Mg$_{2}$TiCd (P4/mmm); rSCAN (remark: not the ground state); magnetic moment: 1.87 μB per formula unit
Ba$_{2}$CoPtO$_{6}$ (P$\bar{3}$m1); r2SCAN+U; magnetic moment: 0.00 μB per formula unit
CoPdAu (P4/nmm); r²SCAN; magnetic moment per formula unit: 2.2 μB
NaBa$_{6}$ (P$\bar{1}$); r²SCAN (remark: the magnetic order is undecided); total spin moment per formula unit: 0.73 μB
HfVSe$_{4}$ (P2$_{1}$/m); rVV10 (remark: another spin order may be lower); net magnetic moment: 1.12 μB per formula unit
AuSO$_{4}$ (gold(II) sulfate) (C2/c); r²SCAN; magnetic moment: 0.00 μB/formula unit
FeCo$_{2}$Be$_{2}$Si (P$\bar{3}$m1); r²SCAN (remark: the magnetic order is undecided); total magnetic moment per formula unit: 1.17 μB
Fe$_{3}$Hg (P4$_{2}$/mcm); r²SCAN; total magnetic moment: 8.42 μB per formula unit
In$_{2}$Ge$_{2}$S$_{5}$ (Pna2$_{1}$); r²SCAN; net moment per formula unit: 0.00 μB
NbO$_{2}$F (niobium dioxyfluoride) (P2$_{1}$); r2SCAN+rVV10; net moment: 0.00 μB/formula unit
V2SSeTe2 (P3m1); r2SCAN+rVV10 (remark: another spin order may be lower); net magnetic moment: 1.91 μB per formula unit
Pb2As2O7 (C2/m); HSE06; net moment: 0.00 μB/formula unit
Li$_{11}$TiP$_{5}$ (Cm); r²SCAN; total spin moment per formula unit: 0.00 μB
Mg$_{3}$Pt$_{6}$CoNi$_{2}$ (C2/m); r²SCAN (remark: doubtful; another spin order may be lower); total spin moment: 4.56 μB per formula unit
MnHfO3 (R-3); GGA-PBE; net magnetic moment: 0.00 μB per formula unit
Te$_{2}$O$_{5}$ (ditellurium pentoxide) (P2$_{1}$); r2SCAN+rVV10; magnetic moment: 0.00 μB per formula unit